Formula  Space group  Method  Remark  Result
Pb3S  I4/mmm  r²SCAN+rVV10  -  cell volume V (Z = 2) 238.2 Å³
monoclinic Ca$_{4}$TaNbAs$_{6}$  #5  r²SCAN  -  cell volume V (24 atoms) 675.5 Å³
tetragonal GeSb$_{2}$S$_{4}$  #119  PBEsol  -  cell volume V 314.8 Å³; number of atoms in the cell 14
orthorhombic CoPd$_{2}$  #71  PET-OMat-S (machine-learned potential)  -  cell volume V 84.16 Å³; number of formula units Z 2; volume per atom 14.03 Å³
orthorhombic Hf$_{3}$NbC$_{4}$  #65  SOGGA  -  cell volume V 188.6 Å³; number of atoms in the cell 16
trigonal K$_{3}$Bi$_{2}$InS$_{6}$  #164  r²SCAN+rVV10  -  cell volume V 308.4 Å³; number of atoms in the cell 12; volume per atom 25.70 Å³
monoclinic RhPt$_{2}$Ge$_{4}$  #12  SevenNet-0 (machine-learned potential)  -  cell volume V (14 atoms) 238.4 Å³
monoclinic RuWPt$_{4}$Al$_{8}$  #12  OFR2  -  cell volume V (28 atoms) 427.1 Å³; volume per atom 15.25 Å³
tetragonal Ga$_{8}$Sn  #139  PBEsol  -  cell volume V (18 atoms) 341.1 Å³; volume per atom 18.95 Å³
hexagonal cesium manganese tribromide (CsMnBr$_{3}$)  #194  revPBE  -  cell volume V (10 atoms) 384.2 Å³; volume per atom 38.42 Å³
tetragonal Ba$_{3}$SrF$_{4}$Cl$_{4}$  #107  PBE  -  cell volume V 559.3 Å³; number of formula units Z 2
trigonal Sn$_{2}$Ag$_{3}$AuIn$_{2}$Bi$_{2}$  #156  PET-MAD-S 1.6 (machine-learned potential)  -  cell volume V (Z = 1) 283.9 Å³; volume per atom 28.39 Å³
monoclinic Ta$_{4}$CN  #12  SevenNet-0 (machine-learned potential)  -  cell volume V 166.6 Å³; number of atoms in the cell 12
Pb2SnZnTe4  P4/mmm  PBEsol  -  cell volume V (Z = 1) 243.9 Å³
monoclinic Mg$_{2}$Si$_{2}$PAs$_{3}$  #5  OFR2  -  cell volume V 359.9 Å³; number of atoms in the cell 16
YHBrI  R3m  LDA  -  cell volume V (hexagonal axes, 12 atoms) 271.3 Å³
tetragonal Ag$_{4}$Mg$_{5}$Al  #123  PBEsol  -  cell volume V (Z = 1) 179.9 Å³
orthorhombic InB$_{5}$As$_{6}$  #38  GFN1-xTB (tight binding)  doubtful: it relaxed to a cell whose proportions differ from the given one's by over 8%  cell volume V 419.9 Å³; number of formula units Z 2
C15 LaPt$_{2}$  -  revTPSS  -  cell volume V (Z = 8) 466.6 Å³
trigonal TaWS$_{2}$Se$_{2}$  #156  PBE+D3(BJ)  -  cell volume V 115.8 Å³; number of formula units Z 1
orthorhombic lithium chromate(V) (Li$_{3}$CrO$_{4}$)  #19  r²SCAN+U  -  cell volume V 340.2 Å³; number of atoms in the cell 32
cubic Cs$_{2}$KAuF$_{6}$  #225  r²SCAN  -  cell volume V (Z = 4) 798.0 Å³; volume per atom 19.95 Å³
trigonal Cd$_{2}$SeTe  #156  PBE  -  cell volume V (4 atoms) 132.5 Å³; volume per atom 33.12 Å³
tetragonal LuScP$_{2}$  #123  PET-MAD-S 1.6 (machine-learned potential)  -  cell volume V 79.69 Å³; number of atoms in the cell 4
LuFe6Ga6  Immm  r²SCAN  -  cell volume V 364.3 Å³; number of formula units Z 2
NbIr3  Pm-3m  r²SCAN  -  cell volume V (4 atoms) 59.28 Å³
BeHg3TeS3  Amm2  PBEsol  -  cell volume V 390.0 Å³; number of formula units Z 2
tetragonal MnW$_{5}$Si$_{2}$  #115  HSE06  -  cell volume V 113.2 Å³; number of formula units Z 1; volume per atom 14.15 Å³
cubic perovskite SrNbO$_{3}$  -  optB86b-vdW  -  cell volume V 67.34 Å³; number of formula units Z 1
monoclinic Ge4 S1 Se1 Te2  C2/m  PET-OMat-S (machine-learned potential)  -  cell volume V 387.8 Å³; number of formula units Z 2
monoclinic C$_{2}$H$_{8}$NO$_{2}$P  #14  MACE-MPA-0+D3(BJ) (machine-learned potential)  doubtful: it relaxed to a cell whose proportions differ from the given one's by over 8%  cell volume V 489.1 Å³; number of formula units Z 4
monoclinic C$_{6}$N$_{6}$Se$_{3}$  #11  MACE-MPA-0+D3(BJ) (machine-learned potential)  -  cell volume V (Z = 2) 459.3 Å³; volume per atom 15.31 Å³